Zr(CO3)2 [P21/c, no. 14] was studied in r2SCAN+rVV10, where its unit-cell volume equals 223.6 Å³ and its number of atoms in the cell equals 18.